Simulation summary

r2SCAN gives ScNi (Pm-3m) a total magnetization per formula unit of 0.00 μB.
r²SCAN+U predicts that KCoO2 (Ima2) has a total magnetization per formula unit of 0.00 μB.